## Si: the Si(001) surface with 1 As, 1 P, 1 Si and 2 H added, structure 96e2a7
DFT-r2SCAN results
E − E_start: -3.63 eV

## Hf3NbTc2Ge3 (hafnium niobium technetium germanide) (Amm2)
linear response in r2SCAN results
e-ph coupling parameter λ from the r²SCAN meta-GGA: 0.73

## MoPt2-type Pt2V
DFT-PBEsol results
bulk elastic modulus: 280 GPa

## PtPd2Ni3Si3 (platinum palladium nickel silicide) (Amm2), (010)-oriented surface, thickness t = 10.6 Å
DFT-r2SCAN results
DOS near E_F (about ±0.2 eV): 0.329 states/eV per atom